PET-MAD-S 1.6 (machine-learned potential) predicts that YZn2Al (R-3m) has a cell volume V (hexagonal axes) of 232.3 Å³, a number of atoms in the cell of 12 and a volume per atom of 19.36 Å³.
DFT-PBEsol predicts that L12 NbCo₃ (No. 221) has a cell volume V of 46.08 Å³, a number of atoms in the cell of 4 and a volume per atom of 11.52 Å³.
DFT-PBEsol predicts that MoRu (Pm-3m) has a cell volume V of 29.13 Å³ and a number of atoms in the cell of 2.
DFT-r2SCAN gives BaCuAsF (No. 129) a cell volume V (Z = 2) of 163.2 Å³ and a volume per atom of 20.41 Å³.